Calculated properties

La6AlBi (P4/mmm, no. 123) / r²SCAN / calculated SOC-corrected band gap: 0.00 eV
Ca5Bi2Sb2 (Cmce, no. 64) / HSE06 / calculated SOC-corrected band gap: 0.00 eV
SrIr3Cu2 (P6/mmm, no. 191) / r²SCAN / calculated SOC-corrected band gap: 0.00 eV
Ta8Ir (I4/mmm, no. 139) / r²SCAN / calculated SOC-corrected band gap: 0.00 eV
CaCuCmO3Cl (P4/nmm, no. 129) / r²SCAN / calculated SOC-corrected band gap: 0.08 eV
Zn2In2Sn (P4/mbm, no. 127) / r²SCAN / calculated SOC-corrected band gap: 0.00 eV
Ga7RhTi8O28 (P1, no. 1) / r²SCAN / calculated SOC-corrected band gap: 2.00 eV
CaHf5N6 (C2/m, no. 12) / r²SCAN / calculated SOC-corrected band gap: 0.00 eV
BaSi0.25Ge0.75O3 (P212121, no. 19), statistically disordered mixed crystal / HSE06 / calculated SOC-corrected band gap: 5.57 eV / calculated minimum direct energy gap: 5.80 eV / calculated bandgap bowing coefficient b: 0.81 eV
AcReH9 (P63/mmc) / HSE06 / calculated SOC-corrected band gap: 0.00 eV
Tl2SnTeSe (P21/m, no. 11) / HSE06 / calculated SOC-corrected band gap: 0.00 eV
TiTaW4 (Cmmm) / r²SCAN / calculated SOC-corrected band gap: 0.00 eV
Y2Au2GeSi (P3m1, no. 156) / r²SCAN / calculated SOC-corrected band gap: 0.00 eV
InGe2SbTe5 (P3m1, no. 156) / HSE06 / calculated SOC-corrected band gap: 0.00 eV
SrTaO3 (P4/mbm) / HSE06 / calculated SOC-corrected band gap: 0.00 eV
Zn0.25Mg0.75TiO3 (R-3), random alloy / HSE06 / calculated SOC-corrected band gap: 5.05 eV
CaPt2Al4 (Pnma, no. 62) / r²SCAN / calculated SOC-corrected band gap: 0.00 eV
Sc0.75Y0.25AlO3 (Pnma, no. 62), statistically disordered mixed crystal / HSE06 / calculated SOC-corrected band gap: 6.56 eV / calculated minimum direct energy gap: 6.77 eV / calculated bandgap bowing coefficient b: 1.45 eV
Na4MgGa2SnO8 (P2/m, no. 10) / HSE06 / calculated SOC-corrected band gap: 4.84 eV
Ca5PdPt2 (I4/mcm, no. 140) / r²SCAN / calculated SOC-corrected band gap: 0.00 eV
ThCr2B6 (Immm) / r²SCAN / calculated SOC-corrected band gap: 0.00 eV
Pu3ICl7 (P3m1, no. 156) / r2SCAN+rVV10 / calculated SOC-corrected band gap: 0.00 eV
WFeB2 (Amm2, no. 38) / r²SCAN / calculated SOC-corrected band gap: 0.00 eV
ScPTe (Pmm2, no. 25) / HSE06 / calculated SOC-corrected band gap: 0.00 eV
Zr8Mo15O60(SeO4) (Cm, no. 8) / HSE06 / calculated SOC-corrected band gap: 4.55 eV
LaZnSn (P63/mmc, no. 194) / r²SCAN / calculated SOC-corrected band gap: 0.00 eV
Cs2AlU3O12 (R-3m, no. 166) / r²SCAN / calculated SOC-corrected band gap: 0.00 eV
Au2InBi2 (P63/mmc, no. 194) / r2SCAN+rVV10 / calculated SOC-corrected band gap: 0.00 eV
TiGe7O16 (Cmmm) / HSE06 / calculated SOC-corrected band gap: 3.85 eV
MgAuZn (I4mm, no. 107) / r²SCAN / calculated SOC-corrected band gap: 0.00 eV
Cs4Rb3NaBr8 (R-3m, no. 166) / HSE06 / calculated SOC-corrected band gap: 5.20 eV
Ge0.75Sn0.25Se (Pnma, no. 62), statistically disordered mixed crystal / HSE06 / calculated SOC-corrected band gap: 1.32 eV / calculated minimum direct energy gap: 1.44 eV / calculated bandgap bowing coefficient b: 0.17 eV